Crystal & Symmetry & Method & Result \\
\hline
YCo2Ge2 & I4/mmm & r2SCAN+rVV10 & unit cell volume (10 atoms) 153.7 Å³ \\
Ge6H22N2O6P2 & P21/c & rVV10 & unit cell volume (Z = 2) 953.2 Å³ \\
SnCd2ZnSe4 & P1 & PET-OMAD-S+D3(BJ) (machine-learned potential) & unit cell volume (Z = 2) 402.5 Å³ \\
LaY3Zn3Ga & R3m & PET-OMat-S (machine-learned potential) & unit cell volume (hexagonal axes, Z = 3) 573.1 Å³ \\
NiMo2O7 & C2 & r2SCAN+U & unit cell volume 296.2 Å³; number of formula units Z 2 \\
Ir3WO8 & Immm & PBEsol & unit cell volume 258.0 Å³; number of formula units Z 2 \\
NpPuO4 & P4/mmm & r2SCAN & unit cell volume (6 atoms) 79.50 Å³; volume per atom 13.25 Å³ \\
Sr2ZrNbO6 & P4/mmm & PET-MAD-S 1.6 (machine-learned potential) & unit cell volume (10 atoms) 137.2 Å³ \\
Zn3S2Se & P3m1 & PET-MAD-S 1.6 (machine-learned potential) & unit cell volume 123.6 Å³; number of atoms in the cell 6; volume per atom 20.60 Å³ \\
Ni2AuSn & I4/mmm & PBEsol & unit cell volume (Z = 4) 227.9 Å³ \\
TiO2(B) & C2/m & r2SCAN & unit cell volume 285.5 Å³; number of formula units Z 8; volume per atom 11.89 Å³ \\
Ge2W5As2Te10 & P-6m2 & r2SCAN+rVV10 & unit cell volume (Z = 1) 483.4 Å³ \\
cubic dibismuth tetroxide & - & r2SCAN & unit cell volume (12 atoms) 162.6 Å³; volume per atom 13.55 Å³ \\
RbLaAsCl & R3m & PBE+D3(BJ) & unit cell volume (hexagonal axes) 401.3 Å³; number of formula units Z 3 \\
Be2SeTe & I-42d & vdW-DF-cx & unit cell volume 316.0 Å³; number of atoms in the cell 16; volume per atom 19.75 Å³ \\
ZrTa & P4/mmm & TPSS & unit cell volume (2 atoms) 40.34 Å³; volume per atom 20.17 Å³ \\
perovskite strontium ferrate(IV) & - & PBEsol & unit cell volume 54.20 Å³; number of formula units Z 1; volume per atom 10.84 Å³ \\
CuGePS & R3m & r2SCAN & unit cell volume (hexagonal axes) 224.5 Å³; number of atoms in the cell 12 \\
Y3ScO6 & R3 & PET-OMAD-S (machine-learned potential) & unit cell volume (hexagonal axes) 405.0 Å³; number of formula units Z 3; volume per atom 13.50 Å³ \\
Sc8Se3S4 & C2/m & r2SCAN & unit cell volume 591.0 Å³; number of atoms in the cell 30 \\
CsRbBr2F2 & I4mm & optPBE-vdW & unit cell volume 356.7 Å³; number of formula units Z 2 \\
cerium gallate (CeGaO3) & R-3c & SevenNet-l3i5 (machine-learned potential) & unit cell volume (hexagonal axes) 359.5 Å³; number of formula units Z 6; volume per atom 11.98 Å³ \\
SrCa3Ti4O12 & Pm & r2SCAN & unit cell volume 227.6 Å³; number of formula units Z 1 \\
Mn2V4O13 & Fmmm & PBE+U & unit cell volume (76 atoms) 1013 Å³ \\